C6H8CuN6O8 (space group P2_1/c)
functional: r2SCAN+rVV10
net magnetic moment μ: 0.03 μB/atom

Cs3KPd2C4 (space group Cm)
functional: r²SCAN
net magnetic moment μ: 0.00 μB/atom

hexagonal FeInO3
functional: r2SCAN+U
net magnetic moment μ: 0.00 μB/atom

TiAl5 (space group Cmmm)
functional: r²SCAN
net magnetic moment μ: 0.00 μB/atom

SrErIr4 (space group F-43m)
functional: HISS
remark: doubtful: the run may have ended in a false, metastable or unconverged electronic or spin state
net magnetic moment μ: 0.60 μB/atom

K2TiCl5 (space group P4/mmm)
functional: rMS-RPBEl
net magnetic moment μ: 0.12 μB/atom

CaYSb (space group I4/mmm)
functional: r2SCAN+rVV10
net magnetic moment μ: 0.21 μB/atom

L12 CrPt3
functional: r2SCAN0
remark: in its own antiferromagnetic order
net magnetic moment μ: 0.00 μB/atom
lab value: saturation moment per atom = 0.545 μB (Cu3Au type, 0 K, ordered state)